Calculations on monoclinic scandium vanadate (No. 13) with HSE06 hybrid DFT yield a magnetic moment of 0.00 μB/formula unit. With r2SCAN meta-GGA, we obtain for orthorhombic Mn2PbNb2O9 (No. 36) (remark: another spin order may be lower) a magnetic moment of 8.01 μB/formula unit. With HSE06 hybrid DFT, we obtain for monoclinic Nb2V4O9 (No. 9) (remark: the magnetic order is undecided) a magnetic moment of 0.00 μB/formula unit. With r2SCAN+rVV10, we obtain for monoclinic Ag2MgSn2Cl8 (No. 12) a magnetic moment of 0.00 μB/formula unit. Calculations on layered LiCrO2 (R-3m) with HSE06 hybrid DFT yield a magnetic moment of 0.00 μB/formula unit. Calculations on CuCdO2 (P4/mmm) with r2SCAN+U yield a magnetic moment of 0.00 μB/formula unit. With r2SCAN+rVV10, we obtain for Mg2NF (I41/amd) a magnetic moment of 0.00 μB/formula unit. Calculations on rhombohedral ZnInPSe (No. 160) with r2SCAN+rVV10 yield a magnetic moment of 0.00 μB/formula unit. With r2SCAN+U, we obtain for orthorhombic Fe8Ga3O16 (No. 36) (remark: the magnetic order is undecided) a magnetic moment of 0.00 μB/formula unit. Calculations on tetragonal GdBi2O4I (No. 123) with r2SCAN meta-GGA yield a magnetic moment of 0.00 μB/formula unit. With r2SCAN meta-GGA, we obtain for Zr5BN4 (I4/m) a magnetic moment of 0.00 μB/formula unit. With r2SCAN meta-GGA, we obtain for orthorhombic rubidium zirconate (No. 62) a magnetic moment of 0.00 μB/formula unit.